DFT results

When CsCl-type VRu is calculated with TM, the unit cell volume is 26.70 Å³ and the number of formula units Z is 1. We ran Stillinger-Weber (force field) on ZnHgSTe in P3m1, #156 and found that its unit cell volume is 106.5 Å³, its number of formula units Z is 1 and its volume per atom is 26.62 Å³. When TaIr<sub>2</sub>Au in Immm, #71 is calculated with hybrid DFT (HSE06), the volume of the unit cell (Z = 2) is 123.9 Å³. When Sr<sub>3</sub>NiO<sub>4</sub> in R-3c, #167 is calculated with PET-OMat-S (machine-learned potential), the volume of the conventional unit cell (hexagonal axes) is 768.0 Å³ and the number of atoms in the cell is 48. When Y3PdAg2 in P4/mmm is calculated with PET-MAD-S 1.6 (machine-learned potential), the unit cell volume is 138.6 Å³ and the number of formula units Z is 1. When Li<sub>3</sub>NiH<sub>5</sub> in P4/mmm, #123 is calculated with DFT (r2SCAN), the unit cell volume is 71.01 Å³ and the number of atoms in the cell is 9. We ran r2SCAN+rVV10 on Cs<sub>2</sub>BaCl<sub>4</sub> in Pbam, #55 and found that its unit cell volume is 547.3 Å³ and its number of atoms in the cell is 14. When HgGa<sub>3</sub> in Pm-3m, #221 is calculated with r2SCAN+rVV10, the unit cell volume (Z = 1) is 76.88 Å³ and the volume per atom is 19.22 Å³.